Computed values

Within PBEsol+DMFT, the (010) surface of CuNi3Sn2Sb (copper nickel tin antimonide) (space group Cm, monoclinic) (4.0 Å thick film) is found to have a Sommerfeld coefficient γ of 21.854 mJ/(mol K²).